When Ag2HgGeTeS3 [Cm] is calculated with r²SCAN and r²SCAN+rVV10, the static dielectric constant ε0 is 15.